r²SCAN run on MgGa5 (C2/m) finished: density of states at the Fermi level = 0.33 per eV per atom
r²SCAN run on trigonal Ag1 F9 Pb2 Rb3 (No. 164) finished: density of states at the Fermi level = 0.16 per eV per atom
r²SCAN run on hexagonal Mn3 Si1 Ta2 (No. 194) finished: density of states at the Fermi level = 0.74 per eV per atom
r²SCAN run on rhombohedral Ba1 Pd1 Zn2 (No. 160) finished: density of states at the Fermi level = 0.59 per eV per atom
r²SCAN run on YPdGa6 (P4/mmm) finished: density of states at the Fermi level = 0.27 per eV per atom
r²SCAN run on Mn4Se3S2 (C2/m) finished: density of states at the Fermi level = 0.32 per eV per atom
r²SCAN run on Mg4Rh2GaSi (P-6m2) finished: density of states at the Fermi level = 0.42 per eV per atom
r²SCAN run on hexagonal Al1 Sc3 (No. 194) finished: density of states at the Fermi level = 0.88 per eV per atom